Task: estimate the GFN1-xTB (tight binding) result for In3P2As (space group I-4m2).
Answer: conventional cell volume 324.5 Å³, number of atoms in the cell 12 and volume per atom 27.04 Å³

Task: estimate the HSE result for orthorhombic CaCs2ClI3 (space group Immm).
Answer: conventional cell volume (Z = 2) 661.4 Å³ and volume per atom 47.24 Å³